r²SCAN+rVV10 run on orthorhombic CsKTe3 (Imm2) finished: volume = 40 Å³ per atom
DFT-PBEsol run on cubic VFe2Cd (Fm-3m) (remark: doubtful) finished: volume = 13 Å³ per atom